First-principles data

Task: estimate the PBEsol result for MnFe$_{3}$Ni$_{2}$(1 1 0) surface (P4mm) (slab thickness = 6.0 Å).
Answer: mean nearest-neighbor separation 2.387 Å, film thickness (nucleus to nucleus) 4.164 Å and shortest interatomic contact 2.344 Å

Q: What does r2SCAN give for titanium diphosphide (Pnma)?
A: The intrinsic resistivity at 300 K is 47.0 uOhm cm.

Q: What does r2SCAN give for Ca$_{3}$Ir$_{2}$Zn$_{9}$ (Immm)?
A: The average net Bader charge per Ca atom is 1.38 e, the average net Bader charge per Ir atom is -1.25 e and the average net Bader charge per Zn atom is -0.18 e.

Task: estimate the LDA result for Cd4AlZn7S12 (P3m1) (far pair) (remark: doubtful: it includes the strain energy of another functional's geometry).
Answer: pairwise interaction energy ΔE$_{int}$ (positive = repulsive) -0.048 eV